Task: estimate the SevenNet-l3i5 (machine-learned potential) result for tetragonal Bi4HgPb2Zn [I-4, #82] (remark: doubtful: it relaxed to a cell whose proportions differ from the given one's by over 8%).
Answer: unit cell volume 630.6 Å³, number of formula units Z 2 and volume per atom 39.41 Å³

Task: estimate the r2SCAN result for orthorhombic Ga3Ru3Sc2 [Pmmm, #47].
Answer: unit cell volume (8 atoms) 122.5 Å³